We ran r2SCAN meta-GGA on orthorhombic GaRhF6 [No. 74] and found that its total spin moment is 0.00 μB per formula unit.
We ran r2SCAN meta-GGA on orthorhombic MoIrPt7 [No. 42] and found that its magnetic moment per formula unit is 0.00 μB.
We ran r2SCAN meta-GGA on orthorhombic Th4Pa3Ru3 [No. 62] and found that its net magnetic moment is 0.00 μB/formula unit.
When hexagonal YCuC [No. 194] is calculated with r2SCAN meta-GGA, the magnetic moment is 0.00 μB per formula unit.
We ran r2SCAN meta-GGA on BaSnSi3O9 [P-6c2] and found that its magnetic moment per formula unit is 0.00 μB.
When monoclinic CoCl2 [No. 12] is calculated with HSE06 hybrid DFT (remark: not the ground state), the total spin moment is 0.00 μB per formula unit.
When trigonal CaCu2P2 [No. 164] is calculated with r2SCAN meta-GGA, the magnetic moment per formula unit is 0.00 μB.
We ran r2SCAN+rVV10 on tetragonal CsRbMgGeTe4 [No. 82] and found that its magnetic moment per formula unit is 0.00 μB.
We ran r2SCAN meta-GGA on Sc5Se2 [C2/c] and found that its net moment per formula unit is 0.00 μB.
When orthorhombic MnIr3Al4 [No. 47] is calculated with r2SCAN meta-GGA, the total spin moment is 2.83 μB/formula unit.
When tetragonal Hf2VGe2 [No. 127] is calculated with r2SCAN meta-GGA, the net moment is 0.00 μB/formula unit.
We ran DFT (PBEsol) on orthorhombic Pt4PdNi [No. 65] (remark: another spin order may be lower) and found that its magnetic moment per formula unit is 1.09 μB.
We ran r2SCAN meta-GGA on tetragonal La2MnIr4As3 [No. 115] (remark: not the ground state) and found that its net magnetic moment is 3.95 μB per formula unit.
We ran r2SCAN+rVV10 on GaAl4P5 [Imm2] and found that its magnetic moment per formula unit is 0.00 μB.
When orthorhombic Rh3Ge2 [No. 63] is calculated with DFT (PBEsol), the net magnetic moment per f.u. is 0.00 Bohr magnetons.
When Co3NiSiGe [Pm] is calculated with SCAN (remark: another spin order may be lower), the total magnetic moment per formula unit is 2.36 μB.